At the HISS level, antiperovskite SnSr3O shows a calculated Eg of 0.32 eV. At the r2SCAN level, Sc2Ni2In [Cmmm] shows a Drude plasma energy ħΩ_p of 4.55 eV, a root-mean-square Fermi velocity of 4.82 ×10⁵ m/s, a product of resistivity and mean free path of 12.6 ×10⁻¹⁶ Ω m², a minimum plasma frequency of 2.69 eV, a maximum plasma energy ħω_p of 5.34 eV and a best-axis ρλ of 9.36 ×10⁻¹⁶ Ω m². At the r2SCAN with HSE06 band edges level, the interface between largely disordered LaW and a-Al2O3, interfacial oxygen 2 nm⁻² (remark: a learned potential made the glass; doubtful) shows a p-type barrier height of 5.325 eV. At the r2SCAN level, yttrium cobalt carbide (YCoC) [Pmmm] shows a ΔEf of -0.35 eV atom⁻¹. At the r2SCAN level, TaWMn4 intermetallic [F-43m] shows a Vzz at the Mn nucleus of -1.56 ×10²¹ V/m², a (Vxx − Vyy)/Vzz at the Mn site of 0.44, a size of the Mn NMR quadrupolar coupling CQ of 12.5 MHz and a max. NQR freq. (Mn) of 3.61 MHz. According to r2SCAN+rVV10, FrPtSb [P21/c] has a ρλ product along the least favorable axis of 188 ×10⁻¹⁶ Ω m². According to r2SCAN, V6MoCr5 intermetallic [Cmmm] has a V 3d PDOS at EF (states/eV/V atom) of 0.95, a Mo 4d PDOS at EF (states/eV/Mo atom) of 0.65 and a Cr 3d PDOS at EF (states/eV/Cr atom) of 0.87. At the r2SCAN+rVV10 with HSE06 band edges level, an In(101) [I4/mmm] contact on CuInSe2(101) [I-42d] (remark: this method failed a lab check: a barrier's change between two metals on one substrate) shows an n-type barrier height of -0.02 eV and a p-type barrier height of 0.76 eV. When In on CuInSe2 (chalcopyrite) is measured, the Schottky barrier for holes is 0.62 eV (effective barrier height, I/V). At the a dielectric-dependent hybrid with spin–orbit coupling level, the junction between CaSn0.25Zr0.75O3 and SrHfO3, (001) orientation, at the in-plane lattice constant of CaSn0.25Zr0.75O3 shows an Ev(CaZr0.75Sn0.25O3) - Ev(SrHfO3) of -0.051 eV, a calculated Eg(CaZr0.75Sn0.25O3) of 6.486 eV and a calculated Eg(SrHfO3) of 6.318 eV. At the r2SCAN with spin–orbit coupling level, n-type carriers in rubidium manganese oxide (RbMnO4) [Pnma] (remark: The electrons are so heavy that they may hop rather than move in bands, which the calculation assumes) shows an absolute Seebeck coefficient S(T = 300 K) at doping level N = 1e+18 cm⁻³ of -726 μV/K, an absolute Seebeck coefficient S(T = 300 K) at doping level N = 1e+19 cm⁻³ of -528 μV/K, an absolute Seebeck coefficient S(T = 300 K) at doping level N = 1e+20 cm⁻³ of -335 μV/K and an absolute Seebeck coefficient S(T = 300 K) at doping level N = 1e+21 cm⁻³ of -166 μV/K. At the r2SCAN level, VNiRhPt intermetallic [I-4m2] shows a g(EF) of 0.82 per eV per atom. At the PBEsol level, a neutral Al-on-Sc antisite (site 3 of 4) in Sc9ZrAl2 [P4/mmm] (24-atom cell) shows an average DOS within approximately ±0.4 eV of the Fermi level of 1.241 states/eV per atom. At the PBEsol level, Pd2La2SiAs [P-6m2] shows an average DOS within approximately ±0.2 eV of the Fermi level of 0.570 states/eV per atom, a VRH shear modulus G of 36.26 GPa, a polycrystalline Young's modulus (Hill) of 97.13 GPa, an elastic stiffness c11 of 173.6 GPa, an elastic stiffness c12 of 106.8 GPa and an elastic stiffness c13 of 68.63 GPa. According to r2SCAN, La3IrPd [C2/m] has a mean atoms-in-molecules (AIM) charge on La of 1.20 e, a mean atoms-in-molecules (AIM) charge on Ir of -2.00 e and a mean atoms-in-molecules (AIM) charge on Pd of -1.60 e. According to LDA, a 2D form of HfTeSe4 [P2/m] (3 ML) has an electron band mass of 0.15 mₑ. At the r2SCAN with HSE06's shift level, amorphous Ge27Te38S35 (remark: a learned potential made the glass) shows a refractive index at 1550 nm of 3.103.